Computed values

ordered Cd0.25Zn0.75In in #139 / r2SCAN+rVV10 / cell volume 332.2 Å³ / number of atoms in the cell 16
3R-indium monoselenide / DFT (LDA) / unit cell volume (hexagonal axes) 334.7 Å³ / number of formula units Z 6
Ca6HfO8 in #225 / DFT-HSE06 / conventional cell volume (60 atoms) 867.6 Å³
indium tantalate in #12 / PET-OMAD-S (machine-learned potential) / cell volume V (24 atoms) 342.1 Å³ / volume per atom 14.26 Å³
Sn4C5 in #87 / DFT-r2SCAN / unit cell volume 259.6 Å³ / number of formula units Z 2
GaO in Imm2 / MACE-MPA-0 (machine-learned potential) / unit cell volume 127.1 Å³ / number of formula units Z 4
D019 Ti3In in #194 / HSE03 / unit cell volume (Z = 2) 143.1 Å³ / volume per atom 17.89 Å³
Ba2TaO5 in #1 / DFT-r2SCAN / unit-cell volume (48 atoms) 797.8 Å³ / volume per atom 16.62 Å³
Ca2RuCu3Ga4 in #115 / DFT-r2SCAN / volume of the conventional unit cell (10 atoms) 173.7 Å³ / volume per atom 17.37 Å³
IrPdZnSn in #119 / SevenNet-0 (machine-learned potential) / unit cell volume (Z = 2) 128.1 Å³
HfReB2 in #38 / DFT-r2SCAN / volume of the unit cell (8 atoms) 88.72 Å³ / volume per atom 11.09 Å³
KBaBi in #216 / r2SCAN+rVV10 / cell volume V (12 atoms) 574.9 Å³ / volume per atom 47.91 Å³
AcNpPO2 in #63 / DFT-r2SCAN / unit-cell volume 386.6 Å³ / number of formula units Z 4
Zr10Al3As3 in P-62m / DFT-PBE / cell volume V (16 atoms) 323.8 Å³
Al2GaB3N3P3 in #157 / revPBE / unit cell volume (12 atoms) 144.1 Å³
BaSnZnSb2 in #36 / DFT-r2SCAN / cell volume (20 atoms) 635.9 Å³ / volume per atom 31.80 Å³
ordered AlP0.5As0.5 in #11 / DFT-PBEsol / conventional cell volume 178.9 Å³ / number of atoms in the cell 8
BaPd2Cd2 in #123 / DFT-r2SCAN / volume of the unit cell (5 atoms) 120.9 Å³
RuCo2TiSi8 in #123 / DFT (LDA) / unit cell volume 164.4 Å³ / number of formula units Z 1
La3YSe6 in #58 / r2SCAN+rVV10 / unit cell volume 1098 Å³ / number of atoms in the cell 40
Sc8TeSe3 in #38 / PET-OMat-S (machine-learned potential) / unit cell volume 492.4 Å³ / number of formula units Z 2
YGa3N4 in #194 / DFT-r2SCAN / unit cell volume (Z = 2) 202.4 Å³
Cd3Hg3S3Te2Se in P31m / Stillinger-Weber (force field) / volume of the conventional unit cell 337.4 Å³ / number of atoms in the cell 12 / volume per atom 28.12 Å³
ScNbC2 in #194 / DFT-PBEsol / cell volume (8 atoms) 91.96 Å³ / volume per atom 11.50 Å³
Ta11Ru4 in #136 / DFT-PBEsol / conventional cell volume (Z = 2) 498.6 Å³
ordered Zr0.25Ti0.75N in #221 / PET-OMAD-S (machine-learned potential) / cell volume 80.16 Å³ / number of atoms in the cell 8
Pb4SeTe3 in #65 / r2SCAN50 / unit cell volume 520.3 Å³ / number of formula units Z 2
In4GaSbAs4 in #107 / DFT-PBE / conventional cell volume (20 atoms) 494.7 Å³ / volume per atom 24.73 Å³
YbAgSn in P-6m2 / DFT-r2SCAN / volume of the unit cell (Z = 3) 214.0 Å³ / volume per atom 23.78 Å³
U2Rh2Sn in #127 / DFT-PBE / volume of the unit cell (10 atoms) 207.4 Å³
TlF in R-3 / r2SCAN+rVV10 / unit-cell volume (hexagonal axes) 928.8 Å³ / number of formula units Z 18
CuAu-ordered GaP0.5As0.5 / PBE+D3 / conventional cell volume 87.90 Å³ / number of atoms in the cell 4